When In0.125Al0.8125Ga0.0625As/GaAs on GaAs(001) is calculated with HSE06+SOC, the conduction-band offset (GaAs minus In0.125Al0.8125Ga0.0625As) is -0.172 eV, the valence-band offset (In0.125Al0.8125Ga0.0625As minus GaAs) is -0.401 eV, the calculated energy gap of In0.125Al0.8125Ga0.0625As is 1.88 eV and the calculated energy gap of GaAs is 1.30 eV.

We ran HSE06+SOC on a SiGe (Ge fraction 0.59375)/SiGe (Ge fraction 0.96875) heterostructure, (001) orientation, at the in-plane lattice constant of Ge and found that its conduction-band offset (Si0.03125Ge0.96875 minus Si0.40625Ge0.59375) is 0.239 eV, its valence-band offset (Si0.40625Ge0.59375 minus Si0.03125Ge0.96875) is -0.217 eV, its calculated energy gap of Si0.40625Ge0.59375 is 0.710 eV and its calculated energy gap of Si0.03125Ge0.96875 is 0.733 eV.

When an In0.75Al0.25As0.3125P0.6875/InP heterostructure, (001) orientation, at the in-plane lattice constant of InP is calculated with HSE06+SOC, the conduction-band offset (InP minus In0.75Al0.25As0.3125P0.6875) is -0.184 eV, the valence-band offset (In0.75Al0.25As0.3125P0.6875 minus InP) is 0.063 eV, the calculated energy gap of In0.75Al0.25As0.3125P0.6875 is 1.506 eV and the calculated energy gap of InP is 1.384 eV.

When a BaSnO3/La0.5Bi0.5ScO3 heterostructure, (001) orientation, at the in-plane lattice constant of BaSnO3 is calculated with a dielectric-dependent hybrid+SOC (remark: this method failed a lab check: barrier for electrons), the conduction-band offset (La0.5Bi0.5ScO3 minus BaSnO3) is 2.246 eV.

We ran HSE06+SOC on Al0.1875Ga0.8125Sb/AlAs0.0625Sb0.9375 on GaSb(001) and found that its conduction-band offset (AlAs0.0625Sb0.9375 minus Al0.1875Ga0.8125Sb) is 0.296 eV, its valence-band offset (Al0.1875Ga0.8125Sb minus AlAs0.0625Sb0.9375) is 0.406 eV, its calculated energy gap of Al0.1875Ga0.8125Sb is 0.800 eV and its calculated energy gap of AlAs0.0625Sb0.9375 is 1.502 eV.

We ran HSE06+SOC on an InGaN (In fraction 0.3125)/InAlN (In fraction 0.125) heterostructure, (10−10) orientation, at the in-plane lattice constant of ZnO and found that its conduction-band offset (In0.125Al0.875N minus In0.3125Ga0.6875N) is 1.22 eV, its calculated energy gap of In0.3125Ga0.6875N is 2.12 eV and its calculated energy gap of In0.125Al0.875N is 3.97 eV.

We ran a dielectric-dependent hybrid+SOC on a KNbO3/LaScO3 heterostructure, (001) orientation, at the in-plane lattice constant of PbTiO3 (remark: this method failed a lab check: barrier for electrons) and found that its conduction-band offset (LaScO3 minus KNbO3) is 3.33 eV.

We ran HSE06+SOC on In0.8125Ga0.1875P/In0.875Ga0.125As0.375P0.625 on InP(001) and found that its conduction-band offset (In0.875Ga0.125As0.375P0.625 minus In0.8125Ga0.1875P) is -0.249 eV, its valence-band offset (In0.8125Ga0.1875P minus In0.875Ga0.125As0.375P0.625) is -0.135 eV, its calculated energy gap of In0.8125Ga0.1875P is 1.368 eV and its calculated energy gap of In0.875Ga0.125As0.375P0.625 is 0.985 eV.